Calculated properties

At the DFT-r2SCAN level, monoclinic La$_{7}$Pt$_{5}$ (C2/m) shows a volume per atom of 30 Å³/atom. At the DFT-r2SCAN level, rhombohedral Y$_{8}$SiSe$_{3}$S$_{4}$ (R$\bar{3}$m) shows a volume per atom of 23 Å³/atom.